Calculated properties

| compound | symmetry | case | functional | Seebeck coefficient at 300 K (doping 1e+18 per cm³) [μV/K] | Seebeck coefficient at 300 K (doping 1e+19 per cm³) [μV/K] | Seebeck coefficient at 300 K (doping 1e+20 per cm³) [μV/K] | Seebeck coefficient at 300 K (doping 1e+21 per cm³) [μV/K] |
|---|---|---|---|---|---|---|---|
| MgB2C2 | Pnnm | positive charge carriers (holes) | HSE06 with spin–orbit coupling | 494 | 299 | 129 | 45 |